Calculated properties

r2SCAN meta-GGA gives NaSc(HPO4)2 (Cc) an effective mass of holes in the a direction of 5.0 m0 and a hole effective mass along [010] of 36 m0.
r²SCAN+rVV10 predicts that C26H26N2S4 (P1) has a hole mass 11° off the a-axis of 0.78 m0 and an effective hole mass at 11 degrees from the direction perpendicular to the a–c plane of 3.3 m0.